Calculated properties

When ZrMg6Sc2 [P6/mmm] is calculated with r2SCAN meta-GGA, the field gradient Vzz (Sc) is -2.88 ×10²¹ V/m², the field gradient's asymmetry (Sc) is 0.00, the quadrupole coupling size (Sc) is 15.3 MHz, the highest NQR line (Sc) is 3.28 MHz, the field gradient Vzz (Mg) is 1.12 ×10²¹ V/m² and the field gradient's asymmetry (Mg) is 0.34. When VTiO3 [R-3] is calculated with hybrid HSE06, Reuss's bound at 300 K, the Reuss bulk modulus at 300 K by HSE06 is 177.8 GPa. When a self-localized electron in Cd4Se3S [Pmn2_1] is calculated with r²SCAN+rVV10 (remark: no self-trapped carrier was found), the trapping energy is 0.00 eV. We ran r2SCAN meta-GGA on YCaPS [R3m] and found that its shear modulus is 50.2 GPa, its Young's modulus is 122 GPa, its Poisson ratio is 0.21, its density is 3.42 g/cm³, its hydrostatic bulk modulus is 70.5 GPa and its universal anisotropy index is 0.16. We ran r²SCAN with HSE06 band edges on oxygen-site carbon (C_{O}) in rutile GeO2 [P4_2/mnm] (under the most favorable growth conditions for the defect) (remark: further charges may be stable) and found that its formation energy with Fermi level in mid gap is 4.88 eV. When WCu3Y4O12 [P2_12_12] is calculated with r²SCAN+U, the density is 5.94 g/cm³ and the energy above competing phases is 48 meV/atom. We ran r²SCAN with spin–orbit coupling on holes in ilmenite NaSbO3 [R-3] (remark: The holes are so heavy that they may hop rather than move in bands, which the calculation assumes) and found that its highest power factor over relaxation time (300 K) is 13 ×10¹⁰ W/(m K² s), its highest power factor over relaxation time (600 K) is 13 ×10¹⁰ W/(m K² s) and its highest power factor over relaxation time (900 K) is 13 ×10¹⁰ W/(m K² s). When In2Hg5Se8 [I-4m2] is calculated with HSE06 hybrid DFT, the theoretical band gap is 0.84 eV. When Pt2Sn2S6TeSe [Cm] is calculated with BEEF-vdW (remark: doubtful), the hole mass (harmonic mean over directions) is 1.182 m_e. We ran r2SCAN meta-GGA on Al2CuHf6 [P-62m] and found that its states at Fermi level with spin-orbit coupling is 0.74 per eV per atom and its cohesive energy with spin-orbit coupling is 5.52 eV/atom. When Ga2AlAg3O6 [C2/m] is calculated with DFT-LDA, the energy of formation is -1.81 eV/atom. We ran r²SCAN+rVV10 on amorphous Ge10Sb8Te82 (remark: a learned potential made the glass; this method failed its lab check; its conductivities tend to be low) and found that its Allen-Feldman thermal conductivity (100 K) is 0.130 W/(m K), its Allen-Feldman thermal conductivity (150 K) is 0.135 W/(m K), its Allen-Feldman thermal conductivity (200 K) is 0.136 W/(m K), its Allen-Feldman thermal conductivity (250 K) is 0.137 W/(m K), its Allen-Feldman thermal conductivity (400 K) is 0.138 W/(m K) and its Allen-Feldman thermal conductivity (500 K) is 0.138 W/(m K). We ran r²SCAN with spin–orbit coupling on LiCa2C3H [P4/mbm] and found that its valence spin splitting is 0.00 meV, its valence spin splitting coefficient α is 0.00 eV Å, its conduction spin splitting is 0.00 meV and its conduction spin splitting coefficient α is 0.00 eV Å. We ran r2SCAN meta-GGA on PtNi3N [Pm-3m] and found that its log moment slope with log volume is 1.94 and its hydrostatic bulk modulus is 240 GPa. When a (103) slab of AlNbIr2 [P4/mmm] is calculated with r2SCAN meta-GGA, the work function is 4.73 eV. We ran r2SCAN meta-GGA on SnInPd4La2 [P-3m1] and found that its plasma frequency is 4.39 eV, its rms Fermi velocity is 5.44 ×10⁵ m/s, its resistivity times mean free path is 15.4 ×10⁻¹⁶ Ω m², its lowest plasma frequency is 2.58 eV, its highest plasma frequency is 5.05 eV and its resistivity times mean free path along best axis is 12.1 ×10⁻¹⁶ Ω m².